Calculated properties

r2SCAN+U shifted to the HSE06 gap predicts that LiMn(PO$_{4}$)(OH) in P-1, No. 2 has a refractive index at 589 nm (at 31° from b) of 1.72, a refractive index at 589 nm (at 6° from c) of 1.87 and a refractive index at 589 nm (at 52° from a) of 1.98.
r2SCAN shifted to the HSE06 gap predicts that CaSO$_{4}$ in I4$_{1}$/a, No. 88 has a refractive index at 589 nm (across c) of 1.69 and a refractive index at 589 nm (along c) of 1.67. In experiments on CaSO4 (γ, P6222), the refractive index is 1.548 (at 589 nm, along c). In experiments on CaSO4 (γ-anhydrite (soluble anhydrite, anhydrite III), hexagonal, P6222), the refractive index is 1.5 (at 589 nm, in the basal plane, varies with preparation).
r2SCAN shifted to the HSE06 gap gives Gd$_{3}$YV$_{4}$O$_{16}$ in C222, No. 21 a refractive index at 589 nm (along a) of 2.21, a refractive index at 589 nm (along b) of 2.03 and a refractive index at 589 nm (along c) of 2.03.
r2SCAN shifted to the HSE06 gap predicts that Na$_{3}$PrPm$_{2}$S$_{6}$ in C2/m, No. 12 has a refractive index at 589 nm (perpendicular to the ab plane) of 2.25, a refractive index at 589 nm (along a) of 2.41 and a refractive index at 589 nm (along b) of 2.41.